Simulation summary

Within r2SCAN+U+rVV10, Cl6Co2Hg in C2/c, monoclinic is found to have a volume of the conventional unit cell of 903.2 Å³, a number of formula units Z of 4 and a volume per atom of 25.09 Å³.
SrLaCo in Cmcm was studied in vdW-DF2 (remark: doubtful: it relaxed to a cell whose proportions differ from the given one's by over 8%), where its unit-cell volume (Z = 4) equals 395.5 Å³.